{"formula": "CsMg4Sb3", "sg": "P4/mmm", "case": "at 2 GPa", "xc": "hybrid DFT (HSE06)", "lowest optical phonon at the zone centre (negative if imaginary) [cm⁻¹]": 51.13}
{"formula": "Lu2AgSn", "sg": "Fm-3m", "xc": "DFT (PBEsol)", "lowest optical phonon at the zone centre (negative if imaginary) [cm⁻¹]": 75.59}